DFT results

With DFT-r2SCAN, we obtain for ScNbW4 (F-43m) a mean net atomic charge of Sc from Bader analysis of 1.60 e, a mean net atomic charge of Nb from Bader analysis of 0.94 e and a mean net atomic charge of W from Bader analysis of -0.63 e.

Calculations on YHfN₂ (R3̄m) with DFT-r2SCAN yield a mean net atomic charge of Y from Bader analysis of 1.78 e, a mean net atomic charge of Hf from Bader analysis of 2.19 e and a mean net atomic charge of N from Bader analysis of -1.99 e.

With DFT-r2SCAN, we obtain for Ca₃MgAg₄ (P4/mmm) a mean net atomic charge of Ca from Bader analysis of 1.34 e, a mean net atomic charge of Mg from Bader analysis of 1.42 e and a mean net atomic charge of Ag from Bader analysis of -1.36 e.

With DFT-r2SCAN, we obtain for CuGa4 (Cmmm) a mean net atomic charge of Cu from Bader analysis of -0.30 e and a mean net atomic charge of Ga from Bader analysis of 0.07 e.

With DFT-r2SCAN, we obtain for MnAu₃Zn₂ (P4/mmm) a mean net atomic charge of Mn from Bader analysis of 1.01 e, a mean net atomic charge of Au from Bader analysis of -0.74 e and a mean net atomic charge of Zn from Bader analysis of 0.61 e.

Calculations on HfTi₂Ag (P4/mmm) with DFT-r2SCAN yield a mean net atomic charge of Ti from Bader analysis of 0.65 e and a mean net atomic charge of Ag from Bader analysis of -1.10 e.

With DFT-r2SCAN, we obtain for Ni₅Pt₆Sb (Immm) a mean net atomic charge of Ni from Bader analysis of 0.42 e, a mean net atomic charge of Pt from Bader analysis of -0.50 e and a mean net atomic charge of Sb from Bader analysis of 0.91 e.

With DFT-r2SCAN, we obtain for La6Au2CO (P21/c) a mean net atomic charge of La from Bader analysis of 1.32 e, a mean net atomic charge of Au from Bader analysis of -2.21 e, a mean net atomic charge of C from Bader analysis of -2.04 e and a mean net atomic charge of O from Bader analysis of -1.46 e.

Calculations on K₂ThF₇ (C2/c) with DFT-r2SCAN yield a mean net atomic charge of K from Bader analysis of 0.91 e, a mean net atomic charge of Th from Bader analysis of 3.02 e and a mean net atomic charge of F from Bader analysis of -0.69 e.

Calculations on FrNa2BS3 (Pmmn) with r2SCAN+rVV10 yield a mean net atomic charge of Fr from Bader analysis of 0.81 e, a mean net atomic charge of Na from Bader analysis of 0.85 e, a mean net atomic charge of B from Bader analysis of 1.73 e and a mean net atomic charge of S from Bader analysis of -1.42 e.

Calculations on K2Na2W3MoO12 (Amm2) with r2SCAN+U yield a mean net atomic charge of K from Bader analysis of 0.84 e, a mean net atomic charge of Na from Bader analysis of 0.91 e, a mean net atomic charge of W from Bader analysis of 3.01 e, a mean net atomic charge of Mo from Bader analysis of 2.33 e and a mean net atomic charge of O from Bader analysis of -1.24 e.

Calculations on CaPdAu₅ (I4̄m2) with DFT-r2SCAN yield a mean net atomic charge of Ca from Bader analysis of 1.50 e, a mean net atomic charge of Pd from Bader analysis of -0.01 e and a mean net atomic charge of Au from Bader analysis of -0.30 e.

With r2SCAN+rVV10, we obtain for In(SH)Se (Cmc2₁) a mean net atomic charge of In from Bader analysis of 1.27 e, a mean net atomic charge of H from Bader analysis of 0.08 e, a mean net atomic charge of Se from Bader analysis of -0.82 e and a mean net atomic charge of S from Bader analysis of -0.53 e.

Calculations on LaYAl (I4mm) with DFT-r2SCAN yield a mean net atomic charge of La from Bader analysis of 0.61 e, a mean net atomic charge of Y from Bader analysis of 0.84 e and a mean net atomic charge of Al from Bader analysis of -1.45 e.

Calculations on C₁₀H₈N₈Pt (C2/c) with r2SCAN+rVV10 yield a mean net atomic charge of Pt from Bader analysis of 0.84 e, a mean net atomic charge of C from Bader analysis of 0.20 e, a mean net atomic charge of N from Bader analysis of -0.47 e and a mean net atomic charge of H from Bader analysis of 0.12 e.

With r2SCAN+U, we obtain for Na3MoF7 (Cm) a mean net atomic charge of Na from Bader analysis of 0.91 e, a mean net atomic charge of Mo from Bader analysis of 2.61 e and a mean net atomic charge of F from Bader analysis of -0.76 e.

With DFT-r2SCAN, we obtain for Ti₂CoCu (Fm3̄m) a mean net atomic charge of Ti from Bader analysis of 1.28 e, a mean net atomic charge of Co from Bader analysis of -1.37 e and a mean net atomic charge of Cu from Bader analysis of -1.20 e.

With r2SCAN+U, we obtain for Y2BiPuO8 (Cmmm) a mean net atomic charge of Y from Bader analysis of 2.28 e, a mean net atomic charge of Bi from Bader analysis of 2.63 e, a mean net atomic charge of Pu from Bader analysis of 2.64 e and a mean net atomic charge of O from Bader analysis of -1.23 e.

With r2SCAN+rVV10, we obtain for UOAt (P4/nmm) a mean net atomic charge of U from Bader analysis of 2.01 e, a mean net atomic charge of O from Bader analysis of -1.37 e and a mean net atomic charge of At from Bader analysis of -0.65 e.

Calculations on LiBa₅Nb₄O₁₅ (R3̄m) with DFT-r2SCAN yield a mean net atomic charge of Li from Bader analysis of 0.91 e, a mean net atomic charge of Ba from Bader analysis of 1.59 e, a mean net atomic charge of Nb from Bader analysis of 2.71 e and a mean net atomic charge of O from Bader analysis of -1.32 e.

With r2SCAN+rVV10, we obtain for NaTlCl2 (R-3m) a mean net atomic charge of Na from Bader analysis of 0.88 e, a mean net atomic charge of Tl from Bader analysis of 0.71 e and a mean net atomic charge of Cl from Bader analysis of -0.80 e.

With DFT-r2SCAN, we obtain for MnFeAlS₄ (P4₁22) a mean net atomic charge of Mn from Bader analysis of 1.24 e, a mean net atomic charge of Fe from Bader analysis of 1.35 e, a mean net atomic charge of Al from Bader analysis of 2.37 e and a mean net atomic charge of S from Bader analysis of -1.24 e.

Calculations on BaBiTe₂F (P4/nmm) with r2SCAN+rVV10 yield a mean net atomic charge of Ba from Bader analysis of 1.57 e, a mean net atomic charge of Bi from Bader analysis of 0.81 e, a mean net atomic charge of Te from Bader analysis of -0.76 e and a mean net atomic charge of F from Bader analysis of -0.86 e.

Calculations on YFeIn₄ (Cmcm) with DFT-r2SCAN yield a mean net atomic charge of Y from Bader analysis of 1.59 e, a mean net atomic charge of Fe from Bader analysis of -0.38 e and a mean net atomic charge of In from Bader analysis of -0.30 e.

Calculations on CsGdMnSe₃ (Cmcm) with r2SCAN+rVV10 yield a mean net atomic charge of Cs from Bader analysis of 0.81 e, a mean net atomic charge of Gd from Bader analysis of 1.85 e, a mean net atomic charge of Mn from Bader analysis of 1.03 e and a mean net atomic charge of Se from Bader analysis of -1.23 e.

Calculations on C₁₇H₁₇BrClNO₃ (P1̄) with r2SCAN+rVV10 yield a mean net atomic charge of C from Bader analysis of 0.19 e, a mean net atomic charge of H from Bader analysis of 0.11 e, a mean net atomic charge of O from Bader analysis of -1.19 e, a mean net atomic charge of N from Bader analysis of -1.24 e, a mean net atomic charge of Br from Bader analysis of -0.08 e and a mean net atomic charge of Cl from Bader analysis of -0.28 e.

Calculations on PtGeSe (Pca2₁) with DFT-r2SCAN yield a mean net atomic charge of Pt from Bader analysis of -0.44 e, a mean net atomic charge of Ge from Bader analysis of 0.78 e and a mean net atomic charge of Se from Bader analysis of -0.35 e.

With r2SCAN+rVV10, we obtain for C₇H₁₃NO₂S₂ (P2₁) a mean net atomic charge of C from Bader analysis of 0.32 e, a mean net atomic charge of H from Bader analysis of 0.10 e, a mean net atomic charge of O from Bader analysis of -1.24 e, a mean net atomic charge of N from Bader analysis of -1.06 e and a mean net atomic charge of S from Bader analysis of -0.02 e.

With r2SCAN+rVV10, we obtain for NiAuTe₂ (R3̄m) a mean net atomic charge of Ni from Bader analysis of 0.20 e, a mean net atomic charge of Au from Bader analysis of -0.19 e and a mean net atomic charge of Te from Bader analysis of 0.00 e.

With r2SCAN+rVV10, we obtain for Na₃LaU₂Se₆ (C2/m) a mean net atomic charge of Na from Bader analysis of 0.86 e, a mean net atomic charge of La from Bader analysis of 1.80 e, a mean net atomic charge of U from Bader analysis of 1.83 e and a mean net atomic charge of Se from Bader analysis of -1.34 e.

Calculations on Pt₁₂In₃Sn (P4/mmm) with DFT-r2SCAN yield a mean net atomic charge of Pt from Bader analysis of -0.39 e, a mean net atomic charge of In from Bader analysis of 1.14 e and a mean net atomic charge of Sn from Bader analysis of 1.25 e.

With r2SCAN+rVV10, we obtain for Ba₂ScSb₂ (Ibam) a mean net atomic charge of Ba from Bader analysis of 1.26 e, a mean net atomic charge of Sc from Bader analysis of 1.35 e and a mean net atomic charge of Sb from Bader analysis of -1.93 e.